| Crystal | Space group | Functional | Result |
|---|---|---|---|
| Pt2Pb3 | P-3m1 | PBEsol | volume of the conventional unit cell (5 atoms) 118.7 Å³; volume per atom 23.74 Å³ |
| Ga4AlN5 | R3m, No. 160 | r2SCAN | volume of the conventional unit cell (hexagonal axes) 335.5 Å³; number of atoms in the cell 30; volume per atom 11.18 Å³ |
| BiSb3S2Te4 | R3m, No. 160 | LDA | volume of the conventional unit cell (hexagonal axes) 848.8 Å³; number of atoms in the cell 30 |
| Mg2NiO3 | P-3m1, No. 164 | PBEsol | volume of the conventional unit cell 54.99 Å³; number of atoms in the cell 6 |
| AgCoBiO4 | R-3, No. 148 | PBE+U | volume of the conventional unit cell (hexagonal axes) 690.5 Å³; number of formula units Z 6 |
| PbGe2 | Imm2, No. 44 | r2SCAN+SOC | volume of the conventional unit cell 342.2 Å³; number of formula units Z 4 |
| Na2CuO2 | Cmc21 | r2SCAN+U | volume of the conventional unit cell (20 atoms) 242.4 Å³ |
| Sc2In | P63/mmc, No. 194 | r2SCAN | volume of the conventional unit cell 138.1 Å³; number of formula units Z 2 |
| BeZnTe2 | Cm, No. 8 | PBEsol | volume of the conventional unit cell (8 atoms) 200.0 Å³; volume per atom 25.01 Å³ |
| Mg3PbSe4 | Pm-3m, No. 221 | PET-OMat-S (machine-learned potential) | volume of the conventional unit cell (Z = 1) 190.1 Å³ |
| LuAg | Pm-3m | WC | volume of the conventional unit cell (2 atoms) 42.73 Å³ |
| CaPd5Si | P4/mmm | SevenNet-l3i5 (machine-learned potential) | volume of the conventional unit cell 118.0 Å³; number of atoms in the cell 7; volume per atom 16.86 Å³ |
| Sc2YAlO6 | P-6m2, No. 187 | SevenNet-0 (machine-learned potential) | volume of the conventional unit cell (10 atoms) 125.5 Å³ |
| Co4Ni8Pt | C2/m, No. 12 | r2SCAN | volume of the conventional unit cell 286.5 Å³; number of formula units Z 2 |
| SrPt2Cd3 | P6/mmm | r2SCAN | volume of the conventional unit cell (Z = 1) 132.1 Å³ |
| KInAt4 | I-42m, No. 121 | r2SCAN | volume of the conventional unit cell (12 atoms) 631.3 Å³ |
| Hf3SnZr4S16 | C2/m, No. 12 | rev-vdW-DF2 | volume of the conventional unit cell (48 atoms) 1062 Å³ |
| TiMnCo2Pt2Al2 | P-4m2, No. 115 | r2SCAN | volume of the conventional unit cell 109.4 Å³; number of atoms in the cell 8 |
| CsSr5N10 | P4/mmm | PBEsol | volume of the conventional unit cell (16 atoms) 275.8 Å³ |
| Cs2TaNbO6 | P4/mmm, No. 123 | MACE-MPA-0+D3(BJ) (machine-learned potential) | volume of the conventional unit cell 142.1 Å³; number of formula units Z 1; volume per atom 14.21 Å³ |
| ThCr2Si2-type CeIr2Si2 | - | PBEsol | volume of the conventional unit cell (Z = 2) 165.1 Å³; volume per atom 16.51 Å³ |
| ZnO | P3m1 | PBEsol | volume of the conventional unit cell (10 atoms) 117.7 Å³ |
| K2LiGaF6 | Fm-3m, No. 225 | LDA | volume of the conventional unit cell (Z = 4) 465.3 Å³ |
| zinc-blende SiGe | F-43m | PBEsol+SOC | volume of the conventional unit cell (8 atoms) 171.9 Å³ |
| Zr2AuAg | Pmmm | AM05 | volume of the conventional unit cell 75.54 Å³; number of atoms in the cell 4 |
| SiC2N4 | Pn-3m, No. 224 | PBE | volume of the conventional unit cell 298.7 Å³; number of atoms in the cell 14 |
| KSn2 | Fd-3m, No. 227 | PBE+D3(BJ) | volume of the conventional unit cell 733.8 Å³; number of atoms in the cell 24 |
| Cs2PdS2 | Immm, No. 71 | HSE06 | volume of the conventional unit cell (Z = 2) 293.9 Å³ |
| ZrTiC2 | P4/mmm, No. 123 | r2SCAN+rVV10 | volume of the conventional unit cell (4 atoms) 46.74 Å³; volume per atom 11.68 Å³ |
| Ba2MgS2Cl2 | I4/mmm, No. 139 | PBEsol | volume of the conventional unit cell 376.9 Å³; number of formula units Z 2 |
| Zr5Mo | C2/m | LDA | volume of the conventional unit cell (Z = 2) 243.2 Å³ |
| Mg2La2Cu2Si3Ge | C2, No. 5 | r2SCAN | volume of the conventional unit cell 386.5 Å³; number of formula units Z 2 |